Sc2AgS (Cmcm, No. 63) was studied in r²SCAN, where its electric field gradient Vzz at Ag equals -13.6 ×10²¹ V/m², its (Vxx − Vyy)/Vzz at the Ag site equals 0.24, its electric field gradient Vzz at S equals -2.20 ×10²¹ V/m², its (Vxx − Vyy)/Vzz at the S site equals 0.52, its abs(CQ) for S equals 3.70 MHz and its S NQR frequency ν_NQR (highest line) equals 1.93 MHz. CuGe2Te3 (Imm2, No. 44) was studied in HSE, where its calculated Eg equals 0.00 eV. Within r²SCAN-L, NaGeP (P3m1, No. 156) is found to have a conduction-band effective mass of 0.28 m_e. CaCuAs2O7 (P2_1/c, No. 14) was studied in r²SCAN, where its energy above the hull (EAH) equals 18 meV per atom, its energy of cohesion equals 4.58 eV/atom and its density ρ equals 4.30 g/cm^3. Within HSE, SrZn2O3 (Immm, No. 71) is found to have a calculated Eg of 2.99 eV. Within r²SCAN, Fe2Co5SiB2 (P4/mbm) is found to have a D(EF) of 0.27 per eV per atom. La2AgS4 (P2_1/c, No. 14) was studied in r²SCAN+SOC, where its Eg (r2SCAN+SOC) equals 2.11 eV. Within r²SCAN, Zr6IrPd (I4/mmm, No. 139) is found to have a D(EF) of 0.87 per eV per atom. Ag2CdGeSe4 (I-4, No. 82) was studied in r²SCAN+rVV10, where its V/N equals 26.1 Å³ per atom. Electrons in MgAl10O16 (R3m) was studied in HSE06+SOC, where its Seebeck coefficient at 600 K and a carrier concentration of 1e+18 cm⁻³ equals -465 uV/K, its Seebeck coefficient at 600 K and a carrier concentration of 1e+19 cm⁻³ equals -270 uV/K and its Seebeck coefficient at 600 K and a carrier concentration of 1e+20 cm⁻³ equals -104 uV/K. Within r²SCAN, In2PBi (P3m1) (on the lattice of In2PSb) is found to have an average nearest-neighbor distance ⟨dNN⟩ of 2.655 Å and an average Bi-site bond length (4 nearest neighbors) of 2.809 Å. Ca6Zn2Ga (Immm, No. 71) was studied in r²SCAN, where its distance between nearest zinc atoms equals 2.51 Å, its shortest Ca–Zn bond length equals 3.04 Å and its shortest Ca–Ga bond length equals 3.25 Å.